Calculations on tetragonal Y<sub>2</sub>Pd<sub>14</sub>B<sub>5</sub> [I4<sub>1</sub>/amd, no. 141] with DFT-r2SCAN yield a ρ × λ (worst axis) of 49.9 ×10⁻¹⁶ Ω m². Calculations on Mg2Pt4CuSi3 [P-4m2] with DFT-r2SCAN yield a ρ × λ (worst axis) of 31.3 ×10⁻¹⁶ Ω m². Calculations on orthorhombic ZrCu<sub>2</sub>Zn<sub>10</sub> [Fmmm, no. 69] with DFT-r2SCAN yield a ρ × λ (worst axis) of 18.9 ×10⁻¹⁶ Ω m². Calculations on TaNbSn4 [I4/mcm] with DFT-r2SCAN yield a ρ × λ (worst axis) of 23.1 ×10⁻¹⁶ Ω m² and a charge-current spin polarization P<sub>j</sub> of 17 %. Calculations on monoclinic Hf<sub>3</sub>TiN [C2/m, no. 12] with DFT-r2SCAN yield a ρ × λ (worst axis) of 17.3 ×10⁻¹⁶ Ω m². Calculations on La2AgAu [Pm] with DFT-r2SCAN yield a ρ × λ (worst axis) of 20.7 ×10⁻¹⁶ Ω m². With DFT-r2SCAN, we obtain for Y3Pd2Au3 [P-62m] a ρ × λ (worst axis) of 17.2 ×10⁻¹⁶ Ω m². With DFT-r2SCAN, we obtain for orthorhombic CaMgAgZn<sub>2</sub> [Imm2, no. 44] a ρ × λ (worst axis) of 10.6 ×10⁻¹⁶ Ω m².